With DFT-HSE06, we obtain for ordered KZnAs₀.₅P₀.₅ [P-6m2, No. 187] a calculated least direct gap of 1.39 eV and a calculated band gap with spin-orbit coupling of 1.30 eV.

Calculations on Suzuki-type Cl₈MgNa₆ with DFT-HSE06 yield a calculated least direct gap of 6.66 eV.

Calculations on VMoO5 [P4/n] with BEEF-vdW yield a calculated least direct gap of 0.95 eV. Experimentally, VMoO5 (P4/n) has an optical gap of 0.9 eV (direct allowed extrapolation, lower of two edges, photoacoustic spectroscopy).

With DFT-HSE06, we obtain for GaSi₄Te [R3m, No. 160] a calculated least direct gap of 1.71 eV.